r²SCAN predicts that GdVO4 (space group P4/nbm) (at 300 K) has a third-order force as a percentage of the second-order force for classical thermal displacements of 15, a percent of heat-carrying phonon scattering due to four-phonon processes of 3 and a percentage contribution of tunneling to thermal conductivity of 5.

r²SCAN predicts that Sc3AlO6 (space group Cmc21) (at 600 K) has a third-order force as a percentage of the second-order force for classical thermal displacements of 20, a percent of heat-carrying phonon scattering due to four-phonon processes of 14 and a percentage contribution of tunneling to thermal conductivity of 40.

r2SCAN+rVV10 gives Ba4 K1 O1 Sb3 (space group I4/mcm) (at 300 K) a third-order force as a percentage of the second-order force for classical thermal displacements of 21, a percent of heat-carrying phonon scattering due to four-phonon processes of 16 and a percentage contribution of tunneling to thermal conductivity of 8.

r2SCAN+U gives Mg1 Ni1 O2 (space group R3̄m) (at 300 K) a third-order force as a percentage of the second-order force for classical thermal displacements of 16, a percent of heat-carrying phonon scattering due to four-phonon processes of 6 and a percentage contribution of tunneling to thermal conductivity of 1.

r²SCAN predicts that N2 O1 Sr3 Zn1 (space group P4/mmm) (at 600 K) has a third-order force as a percentage of the second-order force for classical thermal displacements of 27, a percent of heat-carrying phonon scattering due to four-phonon processes of 19 and a percentage contribution of tunneling to thermal conductivity of 12.

r²SCAN predicts that Hf3ZrO8 (space group P1) (at 600 K) has a third-order force as a percentage of the second-order force for classical thermal displacements of 17, a percent of heat-carrying phonon scattering due to four-phonon processes of 5 and a percentage contribution of tunneling to thermal conductivity of 14.

r²SCAN gives ferroelectric RDP (at 300 K) a third-order force as a percentage of the second-order force for classical thermal displacements of 15, a percent of heat-carrying phonon scattering due to four-phonon processes of 14 and a percentage contribution of tunneling to thermal conductivity of 28.

r2SCAN+U predicts that Ge1 Ni1 O6 Pt1 (space group P3̄1c) (at 300 K) has a third-order force as a percentage of the second-order force for classical thermal displacements of 13, a percent of heat-carrying phonon scattering due to four-phonon processes of 3 and a percentage contribution of tunneling to thermal conductivity of 2.

r2SCAN+U predicts that Ag1 Mn3 O8 (space group C2/m) (at 300 K) has a third-order force as a percentage of the second-order force for classical thermal displacements of 18, a percent of heat-carrying phonon scattering due to four-phonon processes of 12 and a percentage contribution of tunneling to thermal conductivity of 8.

r2SCAN+rVV10 predicts that FeTa2S6 (space group Cm) (at 300 K) has a third-order force as a percentage of the second-order force for classical thermal displacements of 14, a percent of heat-carrying phonon scattering due to four-phonon processes of 2 and a percentage contribution of tunneling to thermal conductivity of 0.00.

r²SCAN gives tritin tetroxide (space group P4₂/mbc) (at 300 K) a third-order force as a percentage of the second-order force for classical thermal displacements of 17, a percent of heat-carrying phonon scattering due to four-phonon processes of 6 and a percentage contribution of tunneling to thermal conductivity of 4.

r²SCAN predicts that ScInO3 (space group P63/mmc) (at 600 K) has a third-order force as a percentage of the second-order force for classical thermal displacements of 23, a percent of heat-carrying phonon scattering due to four-phonon processes of 9 and a percentage contribution of tunneling to thermal conductivity of 9.

r2SCAN+U gives Co1 F6 Ti1 (space group R3̄) (at 600 K) a third-order force as a percentage of the second-order force for classical thermal displacements of 28, a percent of heat-carrying phonon scattering due to four-phonon processes of 28 and a percentage contribution of tunneling to thermal conductivity of 27.

r2SCAN+U predicts that Mn2Al4Si5O18 (space group Cccm) (at 600 K) has a third-order force as a percentage of the second-order force for classical thermal displacements of 19, a percent of heat-carrying phonon scattering due to four-phonon processes of 17 and a percentage contribution of tunneling to thermal conductivity of 35.

r²SCAN predicts that Ba1 O7 Si2 Zr1 (space group P2₁/c) (at 600 K) has a third-order force as a percentage of the second-order force for classical thermal displacements of 19, a percent of heat-carrying phonon scattering due to four-phonon processes of 13 and a percentage contribution of tunneling to thermal conductivity of 31.

r²SCAN predicts that Be3 F9 Rb1 Zn1 (space group P6̄c2) (at 300 K) has a third-order force as a percentage of the second-order force for classical thermal displacements of 20.

r2SCAN+rVV10 gives Cs1 Lu1 S2 (space group R3̄m) (at 300 K) a third-order force as a percentage of the second-order force for classical thermal displacements of 20, a percent of heat-carrying phonon scattering due to four-phonon processes of 14 and a percentage contribution of tunneling to thermal conductivity of 2.

r2SCAN+U predicts that Ruddlesden-Popper Sr3Fe2O6 (space group I4/mmm) (at 300 K) has a third-order force as a percentage of the second-order force for classical thermal displacements of 15, a percent of heat-carrying phonon scattering due to four-phonon processes of 10 and a percentage contribution of tunneling to thermal conductivity of 8.

r2SCAN+rVV10 gives SnP2S6 (space group R3) (at 300 K) a third-order force as a percentage of the second-order force for classical thermal displacements of 16, a percent of heat-carrying phonon scattering due to four-phonon processes of 7 and a percentage contribution of tunneling to thermal conductivity of 1.

r2SCAN+U predicts that Mn1 O8 Sb1 Ti2 (space group Cmmm) (at 600 K) has a third-order force as a percentage of the second-order force for classical thermal displacements of 19, a percent of heat-carrying phonon scattering due to four-phonon processes of 12 and a percentage contribution of tunneling to thermal conductivity of 19.

r2SCAN+rVV10 predicts that praseodymium oxybromide (space group P4/nmm) (at 300 K) has a third-order force as a percentage of the second-order force for classical thermal displacements of 14, a percent of heat-carrying phonon scattering due to four-phonon processes of 10 and a percentage contribution of tunneling to thermal conductivity of 2.

r2SCAN+rVV10 predicts that HfGeS3 (space group Pnma) (at 600 K) has a third-order force as a percentage of the second-order force for classical thermal displacements of 24, a percent of heat-carrying phonon scattering due to four-phonon processes of 16 and a percentage contribution of tunneling to thermal conductivity of 11.

r²SCAN gives Cu1 Ge1 P1 S1 (space group R3m) (at 600 K) a third-order force as a percentage of the second-order force for classical thermal displacements of 24, a percent of heat-carrying phonon scattering due to four-phonon processes of 21 and a percentage contribution of tunneling to thermal conductivity of 1.

r2SCAN+U+rVV10 gives VBr3 (space group P-1) (at 300 K) a third-order force as a percentage of the second-order force for classical thermal displacements of 20, a percent of heat-carrying phonon scattering due to four-phonon processes of 10 and a percentage contribution of tunneling to thermal conductivity of 5.